Simulation summary

Crystal & Space group & Method & 450 nm reflectance [%] & 550 nm reflectance [%] & 633 nm reflectance [%] & 650 nm reflectance [%] \\
\hline
Sc-Ga-Al compound ScGa$_5$Al & P4/mmm & r2SCAN meta-GGA & 65 & 71 & 75 & 76 \\
HfTiSi2As2 & P4mm & r2SCAN meta-GGA & 52 & 46 & 45 & 45 \\
Sc-Pd-In-Ga compound ScPd$_2$InGa$_2$ & P$\bar{3}$m1 & r2SCAN meta-GGA & 46 & 53 & 64 & 65 \\
lanthanum iridium phosphide La$_3$Ir$_4$P$_4$ & Immm & r2SCAN meta-GGA & 43 & 46 & 44 & 44 \\
Sr5Ge7 & P-62m & r2SCAN meta-GGA & 48 & 41 & 36 & 36 \\
Sr-Ag-Zn compound Sr$_3$Ag$_2$Zn$_2$ & C2/m & r2SCAN meta-GGA & 61 & 66 & 68 & 67 \\
La-Ag-In compound LaAgIn$_2$ & Cmcm & r2SCAN meta-GGA & 49 & 45 & 53 & 55 \\
Ba-Ag-Au-In compound Ba$_2$Ag$_4$Au$_3$In & P$\bar{4}$m2 & r2SCAN meta-GGA & 50 & 60 & 70 & 71 \\
Y-Pt-Ga compound YPt$_3$Ga$_3$ & R$\bar{3}$ & r2SCAN meta-GGA & 50 & 51 & 55 & 55 \\
MnCo3 & Fm-3m & r2SCAN meta-GGA & 58 & 62 & 69 & 69 \\
Y-Zn-Al compound Y$_2$Zn$_2$Al & Cmmm & r2SCAN meta-GGA & 50 & 45 & 50 & 52 \\
Ti5AlSb2 & I4/mcm & r2SCAN meta-GGA & 42 & 45 & 49 & 50 \\
Hf$_6$C$_5$O & C2/m & r2SCAN meta-GGA & 33 & 30 & 29 & 30 \\
BaCoAl4Si2 & P4/mmm & r2SCAN meta-GGA & 51 & 52 & 50 & 50 \\
Mg-Ag-Ga compound Mg$_8$Ag$_2$Ga & Immm & r2SCAN meta-GGA & 79 & 78 & 75 & 74 \\
Sc-Zn-Ga compound Sc$_3$Zn$_3$Ga$_2$ & Cmcm & r2SCAN meta-GGA & 44 & 50 & 56 & 57 \\